## LiNaB₂C₂ (space group Pbam)
DFT-r2SCAN results
magnetic moment per formula unit: 0.00 μB

## yttrium tribromide (space group C2/m)
r2SCAN+D4 results
magnetic moment per formula unit: 0.00 μB

## SnZnNiFe (space group P4mm)
DFT-PBEsol results
remark: another spin order may be lower
magnetic moment per formula unit: 2.49 μB

## Cd2SiAs4 (space group I-4)
DFT-r2SCAN results
magnetic moment per formula unit: 0.00 μB

## SnMg₂SiN₄ (space group Pc)
r2SCAN+rVV10 results
magnetic moment per formula unit: 0.00 μB

## CuPr₂N₃ (space group Immm)
PBEsol+U results
remark: another spin order may be lower
magnetic moment per formula unit: 3.55 μB

## Ag₃Mn₂Hf (space group P4/mmm)
DFT-r2SCAN results
magnetic moment per formula unit: 0.00 μB

## Pt₃Pd₃CoMn (space group Pmm2)
DFT-PBEsol results
remark: another spin order may be lower
magnetic moment per formula unit: 7.55 μB

## VSi₂O₆ (space group C2/c)
DFT-HSE06 results
remark: the magnetic order is undecided
magnetic moment per formula unit: 0.00 μB

## Pt₃Si₂ (space group P2₁/m)
DFT-r2SCAN results
magnetic moment per formula unit: 0.00 μB

## Co₆Ca₆IBr₂ (space group P6̄m2)
DFT-r2SCAN results
remark: the magnetic order is undecided
magnetic moment per formula unit: 6.80 μB

## NaAcAlNbO6 (space group R3)
DFT-r2SCAN results
magnetic moment per formula unit: 0.00 μB

## WHf2VO8 (space group C222)
TPSS results
remark: another spin order may be lower
magnetic moment per formula unit: 2.98 μB

## Zr3Ge (space group Cmcm)
DFT-PBEsol results
magnetic moment per formula unit: 0.00 μB

## PtIrRaO₆ (space group P312)
GAM results
remark: another spin order may be lower
magnetic moment per formula unit: 2.93 μB

## V₃CAs (space group Cmcm)
DFT-r2SCAN results
magnetic moment per formula unit: 0.00 μB